Computed values

- Zr3TaC4 (space group Cmmm): r2SCAN meta-GGA vibrational entropy at 50 K 6.4 J/(mol K), vibrational entropy at 100 K 30.4 J/(mol K), vibrational entropy at 200 K 89.6 J/(mol K), vibrational entropy at 298 K 142.4 J/(mol K), vibrational entropy at 600 K 260.8 J/(mol K), vibrational entropy at 1000 K 357.6 J/(mol K)
- BaAg4Al4 (space group P42/nmc): r2SCAN meta-GGA ΔE_hull 45 meV/atom, atomization energy per atom 3.27 eV atom⁻¹, N(EF) 0.40 per eV per atom, γ_band 8.46 mJ/(mol K²), crystallographic density Dx 6.12 g/cc
- B2 CoGa (space group Pm-3m): PBEsol+DMFT Sommerfeld constant 3.758 mJ/(mol K²)
- TiW5Al2 (space group P-4m2): PBEsol+DMFT Sommerfeld constant 9.792 mJ/(mol K²)
- Mo3N2 (space group R-3m, #166): PBEsol+DMFT Sommerfeld constant 7.470 mJ/(mol K²)
- non-crystalline Zn–Sn–Ga–O (21.8 at.% Zn, 16 at.% Sn, 3.3 at.% Ga and 58.8 at.% O): r²SCAN+rVV10 (remark: a learned potential made the glass) vibrational entropy at 300 K 2.57 k_B per atom, zero-point energy (ZPE) 63.6 meV/atom
- IrNiO4 (space group I41md, #109): r²SCAN+U ΔE_hull 14 meV/atom, N(EF) 0.37 per eV per atom, γ_band 5.22 mJ/(mol K²), crystallographic density Dx 8.63 g/cc, DFT+SOC formation energy -1.005 eV atom⁻¹
- KSi (space group P-43n): r2SCAN meta-GGA vibrational entropy at 50 K 10.4 J/(mol K), vibrational entropy at 100 K 28.6 J/(mol K), vibrational entropy at 200 K 55.2 J/(mol K), vibrational entropy at 298 K 73.0 J/(mol K), vibrational entropy at 600 K 106.4 J/(mol K), vibrational entropy at 1000 K 131.6 J/(mol K)
- Pu2PaRb3S6 (space group C2/m, #12): r²SCAN+rVV10 ΔE_hull 0.0 meV/atom, atomization energy per atom 4.83 eV atom⁻¹, N(EF) 0.65 per eV per atom, γ_band 18.4 mJ/(mol K²), crystallographic density Dx 5.70 g/cc, DFT+SOC formation energy -1.876 eV atom⁻¹
- ZnGeO3 (space group Pnma, #62): r2SCAN meta-GGA heat capacity Cv at 50 K 11.5 J/(mol K), heat capacity Cv at 100 K 35.0 J/(mol K), heat capacity Cv at 200 K 72.5 J/(mol K), heat capacity Cv at 298 K 93.0 J/(mol K), heat capacity Cv at 600 K 115.0 J/(mol K), heat capacity Cv at 1000 K 121.0 J/(mol K)
- Ga3Pd (space group Pnma, #62): r2SCAN meta-GGA ΔE_hull 58 meV/atom, atomization energy per atom 3.44 eV atom⁻¹, N(EF) 0.29 per eV per atom, γ_band 2.76 mJ/(mol K²), crystallographic density Dx 7.91 g/cc
- Sn2RuNiTa2 (space group I-42d, #122): r2SCAN meta-GGA vibrational entropy at 50 K 16.2 J/(mol K), vibrational entropy at 100 K 61.2 J/(mol K), vibrational entropy at 200 K 141.0 J/(mol K), vibrational entropy at 298 K 195.6 J/(mol K), vibrational entropy at 600 K 297.0 J/(mol K), vibrational entropy at 1000 K 372.6 J/(mol K)